DFT results

r2SCAN meta-GGA run on Hf2AlO5 [Cmcm, #63] finished: conventional cell volume = 389.5 Å³, number of atoms in the cell = 32